Calculated properties

r2SCAN + SOC gives monoclinic V-Mo-Cr compound V8MoCr2 (C2/m, No. 12) a MAE per unit volume of 0.029 MJ/m³ and a magnetic anisotropy energy (MAE) of 0.0044 meV per magnetic atom.
r2SCAN + SOC predicts that tetragonal Zr-Mn-Al compound ZrMnAl5 (P4/mmm, No. 123) has a MAE per unit volume of -0.16 MJ/m³ and a magnetic anisotropy energy (MAE) of -0.12 meV per magnetic atom.
r2SCAN + SOC predicts that tetragonal strontium iron germanide SrFeGe3 (I4mm, No. 107) has a MAE per unit volume of -1.01 MJ/m³ and a magnetic anisotropy energy (MAE) of -0.63 meV per magnetic atom.
r2SCAN + SOC gives orthorhombic francium rubidium platinum oxide FrRb2PtO4 (Immm, No. 71) a MAE per unit volume of 14.5 MJ/m³ and a magnetic anisotropy energy (MAE) of 16 meV per magnetic atom.
r2SCAN + SOC gives Pt2MnAl (I4/mmm) a MAE per unit volume of 7.59 MJ/m³ and a magnetic anisotropy energy (MAE) of 2.8 meV per magnetic atom.
r2SCAN + SOC gives tetragonal V-Ga compound VGa (P4/mmm, No. 123) a MAE per unit volume of 0.57 MJ/m³ and a magnetic anisotropy energy (MAE) of 0.10 meV per magnetic atom.